Simulation summary

| formula | space group | functional | volume of the unit cell (hexagonal axes) [Å³] | number of formula units Z | volume per atom [Å³] |
|---|---|---|---|---|---|
| Ba2FeRhO6 | R-3m | r²SCAN | 802.2 | 6 | 13.37 |